Simulation summary

According to r2SCAN+rVV10, WOI2 in Pm has a unit cell volume (Z = 12) of 1558 Å³.
According to HSE06, MoSi in P2_13 has a unit cell volume (8 atoms) of 113.1 Å³.
According to r²SCAN, Rh3ZnB in Pm-3m has a unit cell volume of 65.65 Å³, a number of formula units Z of 1 and a volume per atom of 13.13 Å³.
At the r²SCAN level, Pb2GeSSe2 in I4mm shows a unit cell volume (Z = 2) of 330.2 Å³ and a volume per atom of 27.51 Å³.
According to r²SCAN, CsHF2 in Pmn2_1 has a unit cell volume (8 atoms) of 155.6 Å³.
According to PBEsol, TaNb3N4 in C2/m has a unit cell volume (32 atoms) of 333.8 Å³ and a volume per atom of 10.43 Å³.
At the r2SCAN+rVV10 level, SrGeTeO6 in P312 shows a unit cell volume (9 atoms) of 120.1 Å³.
According to r²SCAN, alpha-PbO2-type SnO2 in Pbcn has a unit cell volume of 142.6 Å³, a number of formula units Z of 4 and a volume per atom of 11.88 Å³.
According to PET-MAD-S 1.6 (machine-learned potential), Cs2NaScH6 in Fm-3m has a unit cell volume (40 atoms) of 718.4 Å³.
At the r2SCAN+U level, NiSi2O5 in P1 shows a unit cell volume of 1004 Å³ and a number of formula units Z of 9.
According to optB86b-vdW, Pd2Pt in Pnma has a unit cell volume (Z = 4) of 180.2 Å³ and a volume per atom of 15.02 Å³.
According to PBEsol, LaAg2In in Fm-3m has a unit cell volume (16 atoms) of 359.0 Å³.
At the PET-MAD-S 1.6 (machine-learned potential) level, In7AlSb8 in Amm2 shows a unit cell volume (32 atoms) of 1096 Å³.
According to r²SCAN, Cs2Rb2IrO4 in C2/m has a unit cell volume (18 atoms) of 419.0 Å³.
At the r²SCAN level, ErCrB4 in Pbam shows a unit cell volume (Z = 4) of 231.1 Å³.
At the r²SCAN level, Fr2MoOBr5 in I4mm shows a unit cell volume (18 atoms) of 650.7 Å³ and a volume per atom of 36.15 Å³.